Computed values

At the r²SCAN level, Sr2Mg2Cu (C2/c) shows a principal EFG component Vzz at the Sr site of 1.28 ×10²¹ V/m², a quadrupole asymmetry parameter for strontium of 0.83, an abs(CQ) for Sr of 9.44 MHz, a highest zero-field quadrupole resonance frequency of the Sr nuclei of 1.48 MHz, a principal EFG component Vzz at the Mg site of 0.63 ×10²¹ V/m² and a quadrupole asymmetry parameter for magnesium of 0.41.
At the r²SCAN+rVV10 level, the francium gadolinium selenide FrGdSe2 (R-3m) shows a principal EFG component Vzz at the Se site of -0.08 ×10²¹ V/m² and a quadrupole asymmetry parameter for selenium of 0.30.
At the r²SCAN level, Ce5AgSn3 (P63/mcm) shows a principal EFG component Vzz at the Ag site of -1.68 ×10²¹ V/m² and a quadrupole asymmetry parameter for silver of 0.00.
At the r²SCAN level, the Ba-Pd-Au compound Ba3PdAu (Amm2) shows a principal EFG component Vzz at the Pd site of -4.78 ×10²¹ V/m², a quadrupole asymmetry parameter for palladium of 0.47, an abs(CQ) for Pd of 76.2 MHz and a highest zero-field quadrupole resonance frequency of the Pd nuclei of 22.0 MHz.
At the r²SCAN level, SrMg2In4 (I4/mmm) shows a principal EFG component Vzz at the Sr site of 1.95 ×10²¹ V/m², a quadrupole asymmetry parameter for strontium of 0.00, an abs(CQ) for Sr of 14.4 MHz, a highest zero-field quadrupole resonance frequency of the Sr nuclei of 2.39 MHz, a principal EFG component Vzz at the Mg site of -1.02 ×10²¹ V/m² and a quadrupole asymmetry parameter for magnesium of 0.00.
According to r²SCAN, the potassium lanthanum copper sulfide K2La4Cu4S9 (C2/m) has a principal EFG component Vzz at the K site of -0.66 ×10²¹ V/m², a quadrupole asymmetry parameter for potassium of 0.32, an abs(CQ) for K of 0.959 MHz and a highest zero-field quadrupole resonance frequency of the K nuclei of 0.487 MHz.
At the r²SCAN level, the Zr-Pd-Zn compound Zr2PdZn3 (Fmmm) shows a principal EFG component Vzz at the Pd site of 9.92 ×10²¹ V/m², a quadrupole asymmetry parameter for palladium of 0.08, an abs(CQ) for Pd of 158 MHz and a highest zero-field quadrupole resonance frequency of the Pd nuclei of 47.4 MHz.
According to r²SCAN+rVV10, C18H18Bi2Br6S4 (P-1) has a principal EFG component Vzz at the Bi site of -12.0 ×10²¹ V/m², a quadrupole asymmetry parameter for bismuth of 0.14, an abs(CQ) for Bi of 122 MHz and a highest zero-field quadrupole resonance frequency of the Bi nuclei of 20.3 MHz.
At the r²SCAN level, the In-Sn compound In2Sn (R-3m) shows a principal EFG component Vzz at the In site of -4.04 ×10²¹ V/m², a quadrupole asymmetry parameter for indium of 0.01, an abs(CQ) for In of 75.5 MHz, a highest zero-field quadrupole resonance frequency of the In nuclei of 12.6 MHz, a principal EFG component Vzz at the Sn site of -12.3 ×10²¹ V/m² and a quadrupole asymmetry parameter for tin of 0.00.
According to r²SCAN, YAgGe (P-62m) has a principal EFG component Vzz at the Y site of 3.15 ×10²¹ V/m², a quadrupole asymmetry parameter for yttrium of 0.49, a principal EFG component Vzz at the Ag site of -1.44 ×10²¹ V/m² and a quadrupole asymmetry parameter for silver of 0.18.
At the r²SCAN level, AgAl2O2(AsO4) (C2/c) shows a principal EFG component Vzz at the As site of -0.78 ×10²¹ V/m², a quadrupole asymmetry parameter for arsenic of 0.97, an abs(CQ) for As of 5.85 MHz and a highest zero-field quadrupole resonance frequency of the As nuclei of 3.35 MHz.
At the r²SCAN+rVV10 level, the cesium manganese telluride Cs2Mn3Te4 (Ibam) shows a principal EFG component Vzz at the Cs site of -2.88 ×10²¹ V/m², a quadrupole asymmetry parameter for cesium of 0.42, an abs(CQ) for Cs of 0.239 MHz, a highest zero-field quadrupole resonance frequency of the Cs nuclei of 0.050 MHz, a principal EFG component Vzz at the Te site of -10.3 ×10²¹ V/m² and a quadrupole asymmetry parameter for tellurium of 0.27.
At the r²SCAN level, Ni3AgSb8 (R-3) shows a principal EFG component Vzz at the Ni site of -2.33 ×10²¹ V/m², a quadrupole asymmetry parameter for nickel of 0.32, an abs(CQ) for Ni of 9.14 MHz, a highest zero-field quadrupole resonance frequency of the Ni nuclei of 4.65 MHz, a principal EFG component Vzz at the Ag site of 0.83 ×10²¹ V/m² and a quadrupole asymmetry parameter for silver of 0.00.
At the r²SCAN level, RhPdZnIn (Pmmm) shows a principal EFG component Vzz at the Rh site of 2.64 ×10²¹ V/m², a quadrupole asymmetry parameter for rhodium of 0.65, a principal EFG component Vzz at the Pd site of 7.08 ×10²¹ V/m², a quadrupole asymmetry parameter for palladium of 0.32, an abs(CQ) for Pd of 113 MHz and a highest zero-field quadrupole resonance frequency of the Pd nuclei of 33.3 MHz.
At the r²SCAN+rVV10 level, the rubidium actinium gold antimonide RbAcAu2Sb2 (P-3m1) shows a principal EFG component Vzz at the Rb site of -1.91 ×10²¹ V/m², a quadrupole asymmetry parameter for rubidium of 0.00, an abs(CQ) for Rb of 6.17 MHz, a highest zero-field quadrupole resonance frequency of the Rb nuclei of 3.09 MHz, a principal EFG component Vzz at the Ac site of 3.05 ×10²¹ V/m² and a quadrupole asymmetry parameter for actinium of 0.00.
According to r²SCAN, the calcium gallium silicide Ca3GaSi3 (Imm2) has a principal EFG component Vzz at the Ga site of 2.96 ×10²¹ V/m², a quadrupole asymmetry parameter for gallium of 0.57, an abs(CQ) for Ga of 12.2 MHz and a highest zero-field quadrupole resonance frequency of the Ga nuclei of 6.44 MHz.